Calculations on TlAg2RhF8 (thallium silver rhodium fluoride) [P2/m, No. 10] with r2SCAN + spin-orbit coupling yield a band gap Eg including spin-orbit coupling (r2SCAN) of 0.45 eV. Calculations on Mg3(PO4)2 [P-1] with r2SCAN + spin-orbit coupling yield a band gap Eg including spin-orbit coupling (r2SCAN) of 5.92 eV. Calculations on InS (indium sulfide) [R-3m, No. 166] with r2SCAN + spin-orbit coupling yield a band gap Eg including spin-orbit coupling (r2SCAN) of 0.37 eV. Experimentally, InS (orthorhombic, Pnnm) has a band gap of 2.07 eV (4.2 K). With r2SCAN + spin-orbit coupling, we obtain for YPaGe2O8 [I-4m2, No. 119] a band gap Eg including spin-orbit coupling (r2SCAN) of 3.25 eV.